First-principles data

Compound  Symmetry  Case  Method  Remark  Result  experiment
Ga$_{2}$Al$_{3}$As$_{4}$P  R3m  -  GGA-PBE  -  directionally averaged hole effective mass (harmonic mean) 0.179 m0  -
2H-AgInO2  P63/mmc  -  GLLB-SC  doubtful  directionally averaged hole effective mass (harmonic mean) 2.171 m0  -
In$_{3}$B$_{5}$N$_{8}$  C2  -  GGA-PBE  doubtful  directionally averaged hole effective mass (harmonic mean) 4.015 m0  -
Bi6S2Se3Te4  Cm  -  PBE+D3  doubtful: the gap is so narrow that the bands may be inverted  directionally averaged hole effective mass (harmonic mean) 0.120 m0  -
YScIn$_{2}$N$_{4}$  R-3m  -  GGA-PBEsol  -  directionally averaged hole effective mass (harmonic mean) 0.609 m0; G$_{VRH}$ 96.67 GPa; Young's modulus E in the Hill approximation 246.7 GPa; C11 352.1 GPa; C12 113.9 GPa  -
SnZnSe$_{2}$  P-6m2  -  r²SCAN+rVV10  -  directionally averaged hole effective mass (harmonic mean) 0.411 m0  -
β-SiC  -  -  LDA  -  directionally averaged hole effective mass (harmonic mean) 0.516 m0  hole mass 0.45 m_e (3C)
In$_{2}$GaAlO$_{6}$  P-6m2  -  PW91  -  directionally averaged hole effective mass (harmonic mean) 1.803 m0  -
ordered Hg$_{0.5}$Zn$_{0.5}$S  Cm  -  GGA-PBEsol  -  directionally averaged hole effective mass (harmonic mean) 0.161 m0  -
rock salt CsF  -  pressurized to 2 GPa  GLLB-SC  -  directionally averaged hole effective mass (harmonic mean) 1.818 m0  -
rutile TiO$_{2}$  -  -  WC  -  directionally averaged hole effective mass (harmonic mean) 3.025 m0  TiO2 (anatase, I41/amd): hole mass 0.8 m_e (298 K)
In2S3  R-3c  -  GGA-PBEsol  -  directionally averaged hole effective mass (harmonic mean) 0.678 m0; G$_{VRH}$ 24.84 GPa; Young's modulus E in the Hill approximation 67.52 GPa; C11 126.1 GPa; C12 73.33 GPa  -
calcite-type CdCO$_{3}$  -  -  r²SCAN  -  directionally averaged hole effective mass (harmonic mean) 1.684 m0  -
ordered La$_{2}$S$_{1.5}$Te$_{1.5}$  R3m  -  PBE+D3(BJ)  -  directionally averaged hole effective mass (harmonic mean) 1.823 m0; G$_{VRH}$ 12.85 GPa; Young's modulus E in the Hill approximation 33.86 GPa; C11 65.02 GPa; C12 22.54 GPa  -
BN  F-43m  +2% biaxial strain in the (001) plane  BLYP  -  directionally averaged hole effective mass (harmonic mean) 0.533 m0; E$_{strain}$ 11.98 meV atom⁻¹; half-trace of the in-plane stress tensor (compression negative) 16.06 GPa  -
antifluorite Rb2S  Fm-3m  -  LDA  doubtful  directionally averaged hole effective mass (harmonic mean) 2.416 m0  -
CaCd$_{2}$As$_{2}$  P-3m1  -  GGA-PBE  -  directionally averaged hole effective mass (harmonic mean) 0.083 m0  -
α-B  R-3m  -2.4% biaxial strain in the (10-10) plane  PW91  -  directionally averaged hole effective mass (harmonic mean) 0.278 m0  unstrained B (β-rhombohedral, R-3m): hole mass 1.8 m_e
NaCu7O4  C2/m  +4.5% shear strain between [010] and [001]  GGA-PBE  doubtful  directionally averaged hole effective mass (harmonic mean) 0.837 m0  -
MgGeTi2O6  R3  -  GGA-PBEsol  -  directionally averaged hole effective mass (harmonic mean) 5.601 m0  -
GaAl$_{6}$PAs$_{6}$  Imm2  -  GGA-PBE  -  directionally averaged hole effective mass (harmonic mean) 0.251 m0  -
rock-salt SrTe  Fm-3m  -0.8% biaxial strain in the (001) plane  GLLB-SC  -  directionally averaged hole effective mass (harmonic mean) 0.404 m0  -
zinc blende Si$_{0.5}$Ge$_{0.5}$  F-43m  pressurized to 1 GPa  optB86b-vdW  -  directionally averaged hole effective mass (harmonic mean) 0.148 m0  -
MgCdIn$_{4}$O$_{8}$  F-43m  -  PBEsol+D3  doubtful  directionally averaged hole effective mass (harmonic mean) 7.569 m0  -
Li2O  Fm-3m  +2% biaxial strain in the (001) plane  GGA-PBEsol  -  directionally averaged hole effective mass (harmonic mean) 1.308 m0; E$_{strain}$ 4.377 meV atom⁻¹; half-trace of the in-plane stress tensor (compression negative) 4.262 GPa  -
SrWSe$_{4}$  I4$_{1}$/a  -  GGA-PBEsol  -  directionally averaged hole effective mass (harmonic mean) 0.983 m0  -
ordered In$_{0.5}$Al$_{0.5}$N  Pmc2$_{1}$  -  LDA  -  directionally averaged hole effective mass (harmonic mean) 0.504 m0  -
ScCuS$_{2}$  P3m1  -  GGA-PBEsol  -  directionally averaged hole effective mass (harmonic mean) 0.399 m0  -
Sr$_{4}$Al$_{2}$TaNbO$_{12}$  I4/mmm  -  r²SCAN  doubtful  directionally averaged hole effective mass (harmonic mean) 1.369 m0  -
Pb$_{6}$SeTe$_{5}$  C2/m  under biaxial strain of +1.2% in the (100) plane  GLLB-SC  doubtful  directionally averaged hole effective mass (harmonic mean) 0.162 m0  -
Al3BN4  Cm  -  GGA-PBEsol  -  directionally averaged hole effective mass (harmonic mean) 0.815 m0; highest phonon frequency at q = 0 for the cell used in the calculation 831.1 cm^-1  -
Sc$_{3}$YGaN$_{5}$  Cm  -  GGA-PBE  -  directionally averaged hole effective mass (harmonic mean) 0.477 m0  -